Simulation summary

At the r2SCAN+rVV10 level, C12H13Cl3O (P2_1) shows a calculated direct gap Eg^dir of 3.31 eV.